{"formula": "O2 Th1", "sg": "Fm-3m, No. 225", "xc": "r2SCAN+rVV10", "magnetic moment [μB per formula unit]": 0.00}
{"formula": "Ca2 Ga1 Zn7", "sg": "P-4m2, No. 115", "xc": "r²SCAN", "magnetic moment [μB per formula unit]": 0.00}
{"formula": "B25 N20 Pt48", "sg": "P-4, No. 81", "xc": "r²SCAN", "remark": "the magnetic order is undecided", "magnetic moment [μB per formula unit]": 8.61}
{"formula": "Mn1 Ni2 Pt1", "sg": "Cmmm, No. 65", "xc": "LDA (VWN)", "remark": "not the ground state", "magnetic moment [μB per formula unit]": 4.75}
{"formula": "Hf1 N2 Zr1", "sg": "I41/amd, No. 141", "xc": "r²SCAN", "magnetic moment [μB per formula unit]": 0.00}
{"formula": "Ni9GaGe2", "sg": "P4/mmm", "xc": "r²SCAN", "magnetic moment [μB per formula unit]": 1.49}
{"formula": "Cl6 Re1", "sg": "Fm-3m, No. 225", "xc": "r²SCAN", "magnetic moment [μB per formula unit]": 1.00}
{"formula": "Li1 O12 Rb3 Sb4", "sg": "R3, No. 146", "xc": "r²SCAN", "magnetic moment [μB per formula unit]": 0.00}
{"formula": "Ba1 Co1 H6 Ru1", "sg": "Cc, No. 9", "xc": "r²SCAN", "magnetic moment [μB per formula unit]": 0.00}
{"formula": "N4 Pr6 Si1", "sg": "Cmcm, No. 63", "xc": "r²SCAN", "remark": "4f moments left out; the magnetic order is undecided", "magnetic moment [μB per formula unit]": 0.93}
{"formula": "Au3 V1", "sg": "P63/mmc, No. 194", "xc": "r²SCAN", "magnetic moment [μB per formula unit]": 0.00}
{"formula": "Mg4 O5 Zn1", "sg": "Cmcm, No. 63", "xc": "HSE", "magnetic moment [μB per formula unit]": 0.00}
{"formula": "Au2 Fe1 Ti2", "sg": "I4/mmm, No. 139", "xc": "r²SCAN", "magnetic moment [μB per formula unit]": 0.63}
{"formula": "Co2 Mg1 Ta1", "sg": "P4/mmm, No. 123", "xc": "WC", "remark": "other calculations of this phase find no net moment", "magnetic moment [μB per formula unit]": 0.95}
{"formula": "Np2 Rh2 Sn1", "sg": "P4/mbm, No. 127", "xc": "GGA-PBEsol", "remark": "other calculations of this phase find no net moment", "magnetic moment [μB per formula unit]": 6.59}
{"formula": "Fe1 Ge2 Mn1", "sg": "P6/mmm, No. 191", "xc": "GGA-PBE", "magnetic moment [μB per formula unit]": 2.91}